Simulation summary

TaNb2Mn9 (space group R-3m) by DFT-r2SCAN => ΔE_hull 128 meV/atom, atomization energy per atom 4.07 eV atom⁻¹, density of states at the Fermi level 0.75 per eV per atom, band-structure Sommerfeld coefficient γ_band 21.1 mJ/(mol K²), D_calc 8.35 g/cc, formation energy per atom including spin-orbit coupling 0.086 eV atom⁻¹
Cu2Al3 with Ni on 2 of 8 Cu sites by DFT-r2SCAN => ΔV/V on formation from the elements 1.55 %, ΔHf -0.330 eV/atom, ΔE vs. competing phases -0.021 eV/atom
PbGa2O4 (space group Ama2) by DFT-r2SCAN => constant-volume heat capacity at 50 K 35.7 J/(mol K), constant-volume heat capacity at 100 K 70.0 J/(mol K), constant-volume heat capacity at 200 K 112.0 J/(mol K), constant-volume heat capacity at 298 K 135.8 J/(mol K), constant-volume heat capacity at 600 K 162.4 J/(mol K), constant-volume heat capacity at 1000 K 170.1 J/(mol K)
Rh6PdPt (space group C2/m, #12) by DFT-r2SCAN => ΔE_hull 39 meV/atom, atomization energy per atom 5.28 eV atom⁻¹, density of states at the Fermi level 1.38 per eV per atom, band-structure Sommerfeld coefficient γ_band 26.00 mJ/(mol K²), D_calc 13.58 g/cc, formation energy per atom including spin-orbit coupling 0.022 eV atom⁻¹
MAX-phase Ti2GaN, element: Ga by a learned potential, harmonic, at constant volume, without any electrons' part, on a structure that the potential relaxed and DFT didn't => harmonic vibrational heat capacity at T = 298 K using a machine-learning force field (MLFF) 80.0 J/(mol K)
Mg2NbZn3 (space group P4/mmm, #123) by PBEsol+DMFT => γ 6.624 mJ/(mol K²)
NaNbS2 (space group P63/mmc) by PET-OMAD-S (machine-learned potential) => minimum optical phonon frequency ω_min at the Γ point (imaginary modes negative) 51.45 1/cm, mean coefficient of linear thermal expansion at T = 300 K 12.07 ppm/°C, linear thermal expansivity normal to the c-axis at 300 K 5.824 ppm/°C, c-axis coefficient of thermal expansion (CTE) at 300 K 24.58 ppm/°C, mean Gruneisen parameter ⟨γ⟩ (300 K) 1.321, Cp at 300 K 89.76 J/(mol K)
VSn2S5Se (space group P3m1), on the lattice of ZrSn2S5Se by PBEsol+DMFT => γ 90.81 mJ/(mol K²)